Calculated properties

With MACE-MPA-0 (machine-learned potential), we obtain for Ca$_{2}$HgB$_{2}$O$_{6}$ in R$\bar{3}$m a cell volume V (hexagonal axes) of 427.4 Å³ and a number of atoms in the cell of 33. Calculations on Bi$_{4}$OSe$_{4}$Te in Cm with MACE-MPA-0+D3(BJ) (machine-learned potential) yield a unit cell volume (20 atoms) of 576.5 Å³ and a volume per atom of 28.83 Å³. Calculations on V$_{2}$WNb$_{2}$C$_{5}$ in R$\bar{3}$m with MACE-MPA-0 (machine-learned potential) yield a unit-cell volume (hexagonal axes) of 308.4 Å³ and a number of atoms in the cell of 30. Calculations on Cs2AsBr5 in I4mm with DFT-PBEsol yield a conventional cell volume (16 atoms) of 613.7 Å³.